| formula | space group | system | theory | remark | defect formation enthalpy with the Fermi energy at midgap [eV] |
|---|---|---|---|---|---|
| rhombohedral SrLaSbTe | R3m, rhombohedral | Sb-on-Te antisite defect, under the most favorable growth conditions for the defect | r²SCAN+rVV10 with HSE06 band edges | - | -0.03 |
| Mg2Cd2TeSe3 | C2 | Li on Mg's site, in the growth that favours it most | r²SCAN+rVV10 with HSE06 band edges | further charges may be stable | 0.35 |
| Rb2SbB3O8 | P21/c | interstitial H, in the growth that favours it most | r²SCAN with HSE06 band edges | - | 0.76 |
| kesterite Ag<sub>2</sub>ZnSnTe<sub>4</sub> | - | Zn vacancy defect, under the most favorable growth conditions for the defect | r²SCAN+rVV10 with HSE06 band edges | - | 0.57 |
| 2H-GaAs | - | Ga-site Mg, under the most favorable growth conditions for the defect | r²SCAN with HSE06 band edges | - | 0.24 |
| CuAu-type CuInS<sub>2</sub> | - | In-site Mg, under the most favorable growth conditions for the defect | r²SCAN with HSE06 band edges | - | 0.31 |
| monoclinic Sr<sub>2</sub>ScSbO<sub>6</sub> | - | Sc vacancy defect, under the most favorable growth conditions for the defect | r²SCAN with HSE06 band edges | - | 0.72 |
| Ruddlesden–Popper Sr3Ti2O7 | I4/mmm | Pm on Sr's site, site 4e at 0 0 0.18, in the growth that favours it most | r²SCAN with HSE06 band edges | Its formation energy is below zero at every Fermi level, so either the crystal takes up this defect in bulk, or a competing phase that would limit it isn't listed | -2.09 |
| monoclinic Li<sub>3</sub>Zn<sub>2</sub>SbO<sub>6</sub> | C2/m, monoclinic | Li-site Mg, 4g (0, 0.33, 0), in the defect's most favourable growth limit | r²SCAN with HSE06 band edges | further charges may be stable | -0.21 |
| trigonal Li<sub>2</sub>Pt(IO<sub>3</sub>)<sub>6</sub> | P3, trigonal | Li self-interstitial, atomic chemical potentials pinned by the products of host decomposition | r²SCAN with HSE06 band edges | further charges may be stable | 0.61 |
| CaC2-type BaO<sub>2</sub> | - | H interstitial, atomic chemical potentials pinned by the products of host decomposition | r²SCAN with HSE06 band edges | - | 0.78 |
| orthorhombic ordered Mg<sub>0.25</sub>Zn<sub>0.75</sub>O | Pmn2<sub>1</sub>, orthorhombic | Zn-on-Mg antisite defect, under the most favorable growth conditions for the defect | r²SCAN with HSE06 band edges | - | -0.10 |
| hexagonal W<sub>3</sub>Te<sub>2</sub>Se<sub>4</sub> | P-6m2, hexagonal | Te self-interstitial, under the most favorable growth conditions for the defect | r²SCAN+rVV10 with HSE06 band edges | further charges may be stable | 1.65 |
| Cu2MgGeTe4 | I-42m | N on Te's site, in the growth that favours it most | r²SCAN+rVV10 with HSE06 band edges | - | 2.42 |
| CuAu-ordered In<sub>0.5</sub>Al<sub>0.5</sub>As | - | H interstitial, under the most favorable growth conditions for the defect | r²SCAN+rVV10 with HSE06 band edges | - | 1.96 |
| WZ AlAs | - | As-on-Al antisite defect, under the most favorable growth conditions for the defect | r²SCAN with HSE06 band edges | further charges may be stable | 1.44 |